crystal & space group & method & effective mass of electrons [m_0] \\
\hline
triclinic MoNb2O8 & P1, triclinic & PBEsol & 0.91 \\
SrSn2Te3 & Immm & PBEsol & 0.12 \\